Computed values

Within r²SCAN+rVV10 with HSE06 band edges, cubic SrTiO₃(110)/rhombohedral BiAlO₃(11-20) is found to have a valence band lineup (SrTiO₃ measured from BiAlO₃) of -0.0648 eV. Within r²SCAN+rVV10 with HSE06 band edges, PbFCl-type NdOCl(001)/cubic Si(100), fit 4 (remark: 4f levels left out) is found to have a valence band lineup (NdOCl measured from Si) of -2.94 eV and a conduction band lineup (NdOCl measured from Si) of 1.89 eV. Within r²SCAN+rVV10 with HSE06 band edges, orthorhombic Zn₂SnO₄(001) [spinel (100)]/orthorhombic MoO₃(100) is found to have a valence band lineup (Zn₂SnO₄ measured from MoO₃) of 1.74 eV and a conduction band lineup (Zn₂SnO₄ measured from MoO₃) of 1.35 eV. Within r²SCAN+rVV10 with HSE06 band edges, half-Heusler YNiSb(110)/cubic KBr(110), fit 3 is found to have a valence band lineup (YNiSb measured from KBr) of 4.37 eV and a conduction band lineup (YNiSb measured from KBr) of -0.748 eV. fluorite CaF₂(110)/pyrochlore La₂Zr₂O₇(110) was studied in r²SCAN+rVV10 with HSE06 band edges, where its valence band lineup (CaF₂ measured from La₂Zr₂O₇) equals -2.39 eV and its conduction band lineup (CaF₂ measured from La₂Zr₂O₇) equals 1.56 eV. Within r²SCAN+rVV10 with HSE06 band edges, cubic NbRuSb(100)/orthorhombic OsAs₂(101) is found to have a valence band lineup (NbRuSb measured from OsAs₂) of -0.24 eV and a conduction band lineup (NbRuSb measured from OsAs₂) of -0.50 eV. Within r²SCAN+rVV10 with HSE06 band edges, trigonal Ge₂Sb₂Te₅(0001)/monoclinic LuNbO₄(010) is found to have a valence band lineup (Ge₂Sb₂Te₅ measured from LuNbO₄) of 3.83 eV and a conduction band lineup (Ge₂Sb₂Te₅ measured from LuNbO₄) of -1.04 eV. orthorhombic BaZnF₄(010)/rhombohedral CuAlO₂(01-12) was studied in r²SCAN+rVV10 with HSE06 band edges, where its valence band lineup (BaZnF₄ measured from CuAlO₂) equals -4.46 eV and its conduction band lineup (BaZnF₄ measured from CuAlO₂) equals -0.79 eV.